First-principles data

Task: estimate the r2SCAN result for Li4Ag4Al (space group I4/mmm).
Answer: nearest neighbours (Ag–Al) 2.69 Å and nearest neighbours (Li–Ag) 2.75 Å

Q: What does r2SCAN give for Sc4Ru2CuGa (space group R-3m, No. 166)?
A: The interband ε2 (3 eV) is 11 and the interband ε2 (5 eV) is 11.

Task: estimate the r2SCAN result for LiCuO (space group I4/mmm, No. 139) (remark: without LO-TO splitting).
Answer: top optical phonon 627 cm⁻¹

Task: estimate the r2SCAN+rVV10 result for Pnma BaCO3(001) on P63mc ZnO(10-10).
Answer: work of separation 1.11 J/m², shortest distance across 2.04 Å and interface dipole -3.35 eV

Task: estimate the r2SCAN result for Ca2ZnGa (space group P4/mmm, No. 123).
Answer: absorption of a small sphere in water (400 to 700 nm) 26 μm²/μm³ and absorption of a small sphere in water (700 to 1350 nm) 6.6 μm²/μm³

Q: What does r2SCAN give for Ta4GeC2 (space group Cmcm, No. 63)?
A: The electrons per atom (filled shells, C 2p) is 3.3 and the band centre from the Fermi level (filled shells, C 2p) is -5.10 eV.

Task: estimate the r2SCAN+DMFT at 600 K with no U on the anions and a fixed double counting result for Li7Mn4As6 (space group Pmm2, No. 25) (double counting: fixed, bands: r2scan, kelvin: 600, wavelength: 5000).
Answer: paramagnet's gap in DMFT's optics 0.0 eV, reflectance at 5000 nm by DMFT 72 %, absorption coefficient at 5000 nm by DMFT 15.4 per μm, weight of the conductivity under 0.5 eV by DMFT, as a share of the bands' 54 %, solar absorptance of a flat surface by DMFT 59 % and daylight transmittance of a metal's 10 nm film by DMFT 45 %

Task: estimate the r2SCAN+rVV10 result for C32H30N6O6V2 (space group P-1, No. 2).
Answer: energy of formation -0.25 eV per atom